compound & symmetry & theory & remark & result \\
\hline
1L PtS2 contacted by Tl(10-10) & - & r2SCAN+rVV10 & - & unrelaxed separation energy per unit area 0.565 J m-2; equilibrium interlayer distance d_eq 2.639 angstrom; WF of the contact 3.665 eV; VL shift on addition of the two-dimensional layer 1.293 eV \\
ordered K1.5Li0.5PbO3 & C2/m & DFT (r2SCAN) & - & average Bader charge of K 0.82 e; average Bader charge of Li 0.91 e; average Bader charge of Pb 2.02 e; average Bader charge of O -1.24 e \\
Bi3Cu on an amorphous HfO2 substrate & - & r2SCAN with HSE06 band edges & a learned potential made the glass; doubtful & φ_Bp 3.40 eV \\
a-(HfO2)0.596(Al2O3)0.172(Nb2O5)0.152(SiO2)0.079 & - & r2SCAN with HSE06's shift & a learned potential made the glass & computed Tauc-plot optical bandgap 4.515 eV; RI at 633 nm 2.003 \\